Computed values

Formula; Symmetry; Functional; Remark; Magnetic moment [μB per formula unit]
Sn₆Fe₂MnLu₃; Cmmm, no. 65; DFT (PBE); another spin order may be lower; 6.59
Nd2MgGe2; P4/mbm; DFT (PBE); 4f moments left out; 0.00
Fe2B2O5; P-1; DFT (PBE); -; 0.00
CdMgI₄; P3̄m1, no. 164; r²SCAN+rVV10; -; 0.00